Calculations on Ba2Ag5CmS6 [C2/m] with r²SCAN shifted to the HSE06 gap yield a refractive index at 589 nm (along b) of 2.68, a refractive index at 589 nm (at 28° from a) of 2.71 and a refractive index at 589 nm (at 33° from c) of 2.77.

With r²SCAN shifted to the HSE06 gap, we obtain for LiNa3Se6Ti2 [C2/m, #12] a refractive index at 589 nm (at 3° from a) of 2.63, a refractive index at 589 nm (along b) of 2.76 and a refractive index at 589 nm (nearly perpendicular to the ab plane) of 3.32.

Calculations on CaNiO7P2 [P2_1/c, #14] with r²SCAN+U shifted to the HSE06 gap yield a refractive index at 589 nm (nearly perpendicular to the ab plane) of 1.68, a refractive index at 589 nm (at 4° from a) of 1.70 and a refractive index at 589 nm (along b) of 1.70.

With r²SCAN+U shifted to the HSE06 gap, we obtain for SrNi2V2O8·2H2O [C2/m, #12] a refractive index at 589 nm (along b) of 1.99, a refractive index at 589 nm (at 32° from c) of 2.01 and a refractive index at 589 nm (at 57° from a) of 2.06.

With r²SCAN+U shifted to the HSE06 gap, we obtain for Mn2(SO4)3 (manganese(III) sulfate) [C2/c, #15] a refractive index at 589 nm (at 27° from c) of 1.78, a refractive index at 589 nm (along b) of 1.99 and a refractive index at 589 nm (at 58° from a) of 2.00.

Calculations on Ba3P4Si2 [C2/c, #15] with r²SCAN+rVV10 shifted to the HSE06 gap yield a refractive index at 589 nm (nearly perpendicular to the bc plane) of 3.33, a refractive index at 589 nm (along b) of 3.41 and a refractive index at 589 nm (at 4° from c) of 3.42.

With r²SCAN shifted to the HSE06 gap, we obtain for KLuS3Zn [Cmcm, #63] a refractive index at 589 nm (along a) of 2.29, a refractive index at 589 nm (along b) of 2.17 and a refractive index at 589 nm (along c) of 2.29.

Calculations on Mg3MoO6 [R-3, #148] with r²SCAN shifted to the HSE06 gap yield a refractive index at 589 nm (across c) of 2.23 and a refractive index at 589 nm (along c) of 2.19.

Calculations on Br6CaKNp [P-31c, #163] with r²SCAN+rVV10 shifted to the HSE06 gap yield a refractive index at 589 nm (across c) of 1.74 and a refractive index at 589 nm (along c) of 1.71.

With r²SCAN+rVV10 shifted to the HSE06 gap, we obtain for C6F15P [R-3, #148] a refractive index at 589 nm (across c) of 1.51 and a refractive index at 589 nm (along c) of 1.48.

With r²SCAN shifted to the HSE06 gap, we obtain for O9Sr3W2 [R-3c, #167] a refractive index at 589 nm (across c) of 2.11 and a refractive index at 589 nm (along c) of 1.99.

Calculations on FMoO [P3m1, #156] with r²SCAN+U+rVV10 shifted to the HSE06 gap yield a refractive index at 589 nm (across c) of 2.27 and a refractive index at 589 nm (along c) of 1.98.

Measurements on (CaSO4)2(H2O) (bassanite, C2) find a refractive index of 1.586 (single crystal, at 589 nm, along c). Measurements on (CaSO4)2H2O (bassanite, C2) find a refractive index of 1.55 (at 589 nm, in the basal plane). Calculations on β-Ca2(SO4)2·H2O with r²SCAN shifted to the HSE06 gap yield a refractive index at 589 nm (across c) of 1.59 and a refractive index at 589 nm (along c) of 1.60.

Calculations on AlCs2FeSe4 [C2, #5] with r²SCAN+rVV10 shifted to the HSE06 gap yield a refractive index at 589 nm (nearly perpendicular to the bc plane) of 2.20, a refractive index at 589 nm (along b) of 2.20 and a refractive index at 589 nm (at 3° from c) of 2.47.

With r²SCAN shifted to the HSE06 gap, we obtain for IrMgO6Sr3 [R-3c, #167] a refractive index at 589 nm (across c) of 1.42 and a refractive index at 589 nm (along c) of 0.44.

With r²SCAN+rVV10 shifted to the HSE06 gap, we obtain for C5H9NO6S [P-1] a refractive index at 589 nm (at 25° from b) of 1.62, a refractive index at 589 nm (at 17° from a) of 1.63 and a refractive index at 589 nm (at 24° from c) of 1.72.

With r²SCAN shifted to the HSE06 gap, we obtain for Cs2GeO12Te3 [R-3m, #166] a refractive index at 589 nm (across c) of 1.92 and a refractive index at 589 nm (along c) of 1.97.

With r²SCAN+rVV10 shifted to the HSE06 gap, we obtain for Br5CdLiRb2 [Cmc2_1, #36] a refractive index at 589 nm (along a) of 1.80, a refractive index at 589 nm (along b) of 1.81 and a refractive index at 589 nm (along c) of 1.78.

With r²SCAN shifted to the HSE06 gap, we obtain for Ba2LaBiO6 [C2/m] a refractive index at 589 nm (along b) of 2.08, a refractive index at 589 nm (at 24° from a) of 2.09 and a refractive index at 589 nm (at 11° from c) of 2.11.

With r²SCAN+rVV10 shifted to the HSE06 gap, we obtain for C10H8N4O2 [P-1, #2] a refractive index at 589 nm (at 30° from c) of 1.66, a refractive index at 589 nm (at 28° from b) of 2.01 and a refractive index at 589 nm (at 49° from a) of 2.37.

With r²SCAN shifted to the HSE06 gap, we obtain for Ir2Sb2TiZr [Pm, #6] a refractive index at 589 nm (nearly perpendicular to the ab plane) of 4.37, a refractive index at 589 nm (along b) of 4.39 and a refractive index at 589 nm (at 6° from a) of 4.39.

Calculations on AgKS2 [C2/c, #15] with r²SCAN+rVV10 shifted to the HSE06 gap yield a refractive index at 589 nm (along b) of 2.10, a refractive index at 589 nm (nearly perpendicular to the bc plane) of 2.14 and a refractive index at 589 nm (at 5° from c) of 2.67.

With r²SCAN+rVV10 shifted to the HSE06 gap, we obtain for I6Li2NaNp [R3, #146] a refractive index at 589 nm (across c) of 1.97 and a refractive index at 589 nm (along c) of 1.99.

Calculations on C2CdHgO6 [C2/c, #15] with r²SCAN shifted to the HSE06 gap yield a refractive index at 589 nm (at 25° from c) of 1.69, a refractive index at 589 nm (along b) of 1.90 and a refractive index at 589 nm (at 41° from a) of 1.97.